Simulation summary

CaB6O10 in P21/c
functional: r2SCAN
C_v(50 K): 27 J/(mol K)
C_v(100 K): 75 J/(mol K)
C_v(200 K): 153 J/(mol K)
C_v(298 K): 216 J/(mol K)
C_v(600 K): 332 J/(mol K)
C_v(1000 K): 382 J/(mol K)

cubic BaHfNbO6Sr in F-43m, #216
functional: r2SCAN
formation energy relative to the convex hull: 54 meV/atom
energy of cohesion: 6.70 eV/atom
electronic DOS g(E_F): 0.24 per eV per atom
bare electronic specific heat coefficient γ: 5.6 mJ/(mol K²)
D_calc: 7.09 g/cm³
formation energy E_f calculated with spin–orbit coupling (SOC): -3.329 eV/atom